Calculated properties

formula, space group, case, functional, coefficient of the T-linear term in the electronic heat capacity [mJ/(mol K²)]
tetragonal NbWPt6, "P4/mmm, No. 123", -, PBEsol+DMFT, 35.056
CaCo5, P6/mmm, -, PBEsol+DMFT, 118.14
tetragonal TiPt5P, "P4/mmm, No. 123", "+2.25% shear, axes [110] and [001]", PBEsol+DMFT, 11.053
orthorhombic CdGdNiGe2, "F222, No. 22", -, PBEsol+DMFT, 3.190
(001)-oriented tetragonal Sc2TiMnSi2 surface, "P-4m2, No. 115", thickness t = 21.1 Å, PBEsol+DMFT, 26.724
tetragonal CoNi2Ga, "P4/mmm, No. 123", under uniaxial strain of -2% in the [001] direction, PBEsol+DMFT, 72.60
(100)-oriented tetragonal LaCoNiP2 surface, "I-4m2, No. 119", thickness t = 3.8 Å, PBEsol+DMFT, 8.940
tetragonal TiMnSb, "P4/nmm, No. 129", -, PBEsol+DMFT, 5.148